Simulation summary

rocksalt ErAs by MACE-MPA-0 (machine-learned potential) => cell volume V (Z = 4) 192.4 Å³, volume per atom 24.05 Å³
Dy2MnS5 (space group Pbam) by PBE => cell volume V 306.2 Å³, number of formula units Z 2
ScZrAl4 (space group F-43m) by HSE06 => cell volume V (Z = 4) 426.0 Å³, volume per atom 17.75 Å³
YNiSi2 (space group Cmcm) by r2SCAN => cell volume V 258.2 Å³, number of formula units Z 4
KAs2 (space group C2/m) by r2SCAN+rVV10 => cell volume V 342.6 Å³, number of formula units Z 4
HgBi2 (space group P-3m1) by r2SCAN+D4 => cell volume V (3 atoms) 98.28 Å³, volume per atom 32.76 Å³
FrLiHgS2 (space group I-4m2) by PBEsol => cell volume V (Z = 2) 254.9 Å³
RhVO4 (space group P-421m) by r2SCAN => cell volume V (12 atoms) 120.8 Å³
Ni4GeSi3 (space group Pmn21) by SevenNet-l3i5 (machine-learned potential) => cell volume V 200.1 Å³, number of formula units Z 2
211 MAX phase Nb2AlC by PET-MAD-S 1.6 (machine-learned potential) => cell volume V (8 atoms) 116.3 Å³, volume per atom 14.54 Å³
Hf2Ag (space group I4/mmm) by LDA => cell volume V (Z = 2) 115.6 Å³
C32H24N2O2 (space group P-1) by r2SCAN+rVV10 => cell volume V (60 atoms) 538.2 Å³